DFT results

* zinc blende GaP (F-43m), defect pair of substitutional nitrogen on the phosphorus site and substitutional sulfur on the phosphorus site (NP–SP): HSE06 hybrid DFT binding energy (positive if they attract) (N_P(0) + S_P(+1) → N_P–S_P(+1)) 0.02 eV
* ScBr2I (C2/m), +1.2% (001) biaxial strain: HSE06+D3 (remark: doubtful) electron effective mass 1.36 m_e